Calculated properties

At the r2SCAN meta-GGA level, the (11-2) surface of α-Zn3(PO4)2 (C2/c) (ending in Zn over ZnO2, from the bulk band edges) shows a surface electron affinity of 3.51 eV.
According to r2SCAN+rVV10, a freestanding sheet of Al1 In1 Se3 (remark: doubtful) has an electron affinity of 4.98 eV.
At the r2SCAN meta-GGA level, the (001) surface of Eu2W3O12 (C2/c) (ending in O over WO, from the bulk band edges) shows a surface electron affinity of 6.98 eV.
At the HSE06 hybrid DFT level, the (010) surface of Na3GeTe3 (P21/c) (ending in Na over Te and Na, from the bulk band edges) shows a surface electron affinity of 2.69 eV.
According to HSE06 hybrid DFT, the (010) surface of Ba1 Ge1 Ni1 (Pnma) (4.2 Å film) has a surface electron affinity of 2.10 eV.
According to r2SCAN+D3(BJ)-ATM, the (010) surface of Ag2S3 (Fdd2) (12.3 Å film) has a surface electron affinity of 3.88 eV.
According to HSE06 hybrid DFT, the (101) surface of chalcopyrite CGSe (Cu termination above Se and Cu, from the bulk band edges) has a surface electron affinity of 4.19 eV. Measurements on CuGaSe2 (I-42d) find a surface electron affinity of 4 eV.
According to HSE06 hybrid DFT, the (010) surface of Cu1 Pt2 S4 (P2/m) (Cu2S2 termination above Pt, from the bulk band edges) has a surface electron affinity of 5.44 eV.